GaZn2Au4Sr2 (I4/mmm) was studied in DFT (r2SCAN), where its states at the Fermi level equals 0.36 per eV per atom. Within DFT (r2SCAN), ScCuAuAl (F-43m) is found to have a reflectance (450 nm) of 41 %, a reflectance (550 nm) of 49 %, a reflectance (633 nm) of 57 % and a reflectance (650 nm) of 58 %. HgCdTeSe (R3m) was studied in r²SCAN+rVV10 (remark: may be too low, without LO-TO splitting), where its highest phonon frequency equals 175 cm-1. Within r²SCAN+rVV10, Mo2NbSe4S2 (R3m) is found to have a states at the Fermi level per eV per atom of its element (Nb 4d) of 1.57, a states at the Fermi level per eV per atom of its element (Mo 4d) of 0.11, a states at the Fermi level per eV per atom of its element (Se 4p) of 0.033 and a states at the Fermi level per eV per atom of its element (S 3p) of 0.20.